- rhombohedral ScLiNa2Cl6 (space group R3): r2SCAN + spin-orbit coupling hole-band spin splitting 0.00 meV, spin splitting of the conduction band 0.00 meV
- monoclinic Na2PSe2S (space group C2/m): r2SCAN + spin-orbit coupling hole-band spin splitting 0.00 meV, linear spin-splitting coefficient for holes 0.00 eV Å, spin splitting of the conduction band 0.00 meV, linear spin-splitting coefficient of the conduction band 0.00 eV Å